Simulation summary

TlPb4Se5 (I4/mmm, tetragonal); r2SCAN+rVV10; conventional cell volume (Z = 2) 571.2 Å³; volume per atom 28.56 Å³
AlGa3AsSb3 (Pmm2, orthorhombic); DFT-r2SCAN; conventional cell volume 218.4 Å³; number of formula units Z 1
SrCa2MoN4 (Pbca); DFT-r2SCAN; conventional cell volume (64 atoms) 1058 Å³
CsLiAu2 (I-4m2, tetragonal); DFT-PBE; conventional cell volume 249.6 Å³; number of formula units Z 2